First-principles data

Task: estimate the r2SCAN meta-GGA result for V2Mo5N8 in P31m.
Answer: cell volume (Z = 6) 891.0 Å³ and volume per atom 9.900 Å³

Task: estimate the PET-OMat-S (machine-learned potential) result for Sc3Co6CdIn2 in C2/m.
Answer: cell volume 358.8 Å³ and number of formula units Z 2

Q: What does r2SCAN+rVV10 give for 1T-TiSeS?
A: The volume of the unit cell is 62.07 Å³ and the number of atoms in the cell is 3.

Task: estimate the SevenNet-0 (machine-learned potential) result for Ag4Ni in C2/m.
Answer: unit cell volume 165.2 Å³ and number of formula units Z 2

Task: estimate the r2SCAN meta-GGA result for Ni3Cu2Ga in P-3m1.
Answer: cell volume V (Z = 1) 66.99 Å³

Q: What does MACE-MPA-0 (machine-learned potential) give for h-MgO?
A: The unit cell volume is 44.95 Å³, the number of atoms in the cell is 4 and the volume per atom is 11.24 Å³.

Task: estimate the DFT (PBEsol) result for PtPbF6 in R-3 (remark: doubtful: two programs disagree under PBEsol).
Answer: unit cell volume (hexagonal axes, 24 atoms) 392.2 Å³

Q: What does SevenNet-0 (machine-learned potential) give for NaCl-type LaS?
A: The unit cell volume is 203.0 Å³ and the number of formula units Z is 4.

Q: What does DFT (PBE) give for 19H-SiC in P3m1?
A: The cell volume V (38 atoms) is 400.8 Å³ and the volume per atom is 10.55 Å³.

Task: estimate the DFT (PBEsol) result for Cs3AuIBr in Imm2.
Answer: volume of the unit cell 591.3 Å³, number of formula units Z 2 and volume per atom 49.28 Å³

Task: estimate the r2SCAN meta-GGA result for rock-salt HfN in Fm-3m.
Answer: unit cell volume (8 atoms) 92.64 Å³

Task: estimate the r2SCAN+rVV10 result for Mg(OH)2 in Pna21.
Answer: volume of the conventional unit cell 146.0 Å³ and number of atoms in the cell 20

Q: What does DFT (PBEsol) give for NbSe in Cmcm?
A: The unit cell volume (Z = 4) is 138.1 Å³.

Task: estimate the DFT (PBEsol) result for TiAl2 in Fm-3m.
Answer: unit cell volume (Z = 4) 232.1 Å³

Task: estimate the r2SCAN+rVV10 result for CsNpBr6 in C2/c.
Answer: unit cell volume (Z = 4) 1137 Å³

Task: estimate the SevenNet-0 (machine-learned potential) result for RuNb3O8 in R-3.
Answer: conventional cell volume (hexagonal axes) 392.2 Å³ and number of atoms in the cell 36

Task: estimate the r2SCAN+U+rVV10 result for MnF2 in Pa-3.
Answer: conventional cell volume (12 atoms) 142.6 Å³ and volume per atom 11.88 Å³

Q: What does r2SCAN+rVV10 give for Ti2PoSe6 in C2/m?
A: The cell volume V is 456.1 Å³ and the number of atoms in the cell is 18.

Task: estimate the r2SCAN meta-GGA result for α-LiFeO2-type LiInO2.
Answer: unit-cell volume (Z = 4) 174.4 Å³

Task: estimate the r2SCAN meta-GGA result for Cs2Cu4ClF11 in C2.
Answer: unit cell volume 561.6 Å³, number of formula units Z 2 and volume per atom 15.60 Å³

Task: estimate the HSE06 hybrid DFT result for Fe6Mn2Co in R-3 (remark: doubtful).
Answer: volume of the unit cell (hexagonal axes, 27 atoms) 360.8 Å³

Task: estimate the PET-OMat-S (machine-learned potential) result for Pd2AuSn2 in P3m1.
Answer: volume of the unit cell 101.0 Å³ and number of formula units Z 1

Task: estimate the DFT (PBEsol) result for Ag2Cu7 in P-31m.
Answer: conventional cell volume 113.7 Å³ and number of formula units Z 1

Task: estimate the r2SCAN+SOC result for CaAg2In in Fm-3m.
Answer: unit cell volume 342.9 Å³ and number of formula units Z 4

Task: estimate the r2SCAN+U result for BaNd2CoO5 in Immm.
Answer: cell volume V (18 atoms) 270.2 Å³

Task: estimate the r2SCAN meta-GGA result for CuGa3O6 in P2/m.
Answer: cell volume (Z = 6) 626.4 Å³

Task: estimate the r2SCAN+D3(BJ)+SOC result for HfTi2S5Se in P3m1.
Answer: unit cell volume 186.0 Å³, number of formula units Z 1 and volume per atom 20.67 Å³

Task: estimate the r2SCAN-L result for SrCaTe2 in P4/mmm.
Answer: volume of the conventional unit cell 139.1 Å³ and number of formula units Z 1

Task: estimate the DFT-LDA result for ilmenite-type MgGeO3 in R-3.
Answer: volume of the conventional unit cell (hexagonal axes) 285.9 Å³ and number of formula units Z 6

Task: estimate the EAM (force field) result for Cu2Al5 in I4/mmm.
Answer: conventional cell volume (14 atoms) 201.6 Å³

Q: What does r2SCAN meta-GGA give for Li2Mg5H12 in C2/m?
A: The unit cell volume (38 atoms) is 346.2 Å³.

Q: What does PET-OMAD-S (machine-learned potential) give for rock-salt SnS in Fm-3m?
A: The unit cell volume (Z = 4) is 189.0 Å³.